Calculated properties

- ZnGeAsSb (Cc, No. 9): PBEsol unit cell volume 401.3 Å³, number of atoms in the cell 16, volume per atom 25.08 Å³
- Cd2SrBa2 (P-3m1, No. 164): AM05 unit cell volume 205.5 Å³, number of formula units Z 1, volume per atom 41.11 Å³
- GaNbHf2 (Cmcm, No. 63): HSE06 unit cell volume 305.7 Å³, number of formula units Z 4
- ZnMgK2P2 (P-4m2, No. 115): HSEsol unit cell volume 138.1 Å³, number of formula units Z 1, volume per atom 23.01 Å³
- ordered LiHg0.5Zn0.5 (F-43m, No. 216): r2SCAN+rVV10 unit cell volume (16 atoms) 251.5 Å³
- Y2Au2Sn (P42/mnm): r2SCAN unit cell volume (20 atoms) 466.9 Å³, volume per atom 23.35 Å³
- PuCo2Si2 (Fmmm): MACE-MPA-0 (machine-learned potential) unit cell volume (Z = 4) 301.0 Å³, volume per atom 15.05 Å³
- ZrNiAs (Cmcm): r2SCAN+D3(BJ) unit cell volume 199.2 Å³, number of formula units Z 4
- CuBa2AsP (Cmc21, No. 36): r2SCAN+rVV10 unit cell volume 583.2 Å³, number of atoms in the cell 20, volume per atom 29.16 Å³
- Ni8V3Nb (Immm, No. 71): r2SCAN unit cell volume 281.4 Å³, number of atoms in the cell 24
- Nb2TiScSi2 (Ima2, No. 46): HSE06 unit cell volume (48 atoms) 828.0 Å³
- NiCdGe2O6 (C2/c, No. 15): r2SCAN unit cell volume (Z = 4) 466.8 Å³
- TiC8 (P6/mmm, No. 191): r2SCAN unit cell volume (9 atoms) 80.55 Å³
- MnFrBr2Cl (Cmcm, No. 63): r2SCAN+rVV10 (remark: not the ground state) unit cell volume (Z = 4) 628.7 Å³
- TaMnO4 (P-1, No. 2): r2SCAN+U unit cell volume (12 atoms) 132.7 Å³, volume per atom 11.06 Å³
- AlTlRb2Cl6 (P21/c, No. 14): r2SCAN+rVV10 unit cell volume 579.6 Å³, number of atoms in the cell 20